Simulation summary

| Crystal | Symmetry | Theory | Remark | Total magnetic moment per atom [μB per atom] |
|---|---|---|---|---|
| Mn5P2Se2 | P63mc | r2SCAN+rVV10 | - | 0.0 |
| VCr₄ReAs₂ | P4̄m2, #115 | DFT (PBE) | - | 0.0 |
| IrPtP | F4̄3m, #216 | r2SCAN meta-GGA | - | 0.0 |
| Al₂(CN₂)I₄ | C2/m, #12 | r2SCAN+D4 | - | 0.0 |
| BaAg₃CuS₃ | Cmcm, #63 | r2SCAN meta-GGA | - | 0.0 |
| SrCa3N6 | C2/m | r2SCAN meta-GGA | - | 0.0 |
| LiDyTi₂O₆ | R3, #146 | r2SCAN meta-GGA | 4f moments left out | 0.0 |
| ilmenite-type CaPbO3 | R-3 | r2SCAN meta-GGA | - | 0.0 |
| In₃SnPS₃ | P3m1, #156 | rev-vdW-DF2 | - | 0.0 |
| ScAsO₄ | P2₁/c, #14 | DFT (PBE) | - | 0.0 |
| Pb2InTaO6 | R3 | HSE06 hybrid DFT | - | 0.0 |
| BaPb₂F₆ | P3̄m1, #164 | r2SCAN meta-GGA | - | 0.0 |
| Zn₈Ga | R3̄m, #166 | r2SCAN meta-GGA | - | 0.0 |
| monoclinic GeAs | - | rev-vdW-DF2 | - | 0.0 |
| CaSe·2H₂O | P4mm, #99 | r2SCAN+rVV10 | - | 0.0 |
| CsSb₂Br₇ | Fmm2, #42 | r2SCAN+rVV10 | - | 0.0 |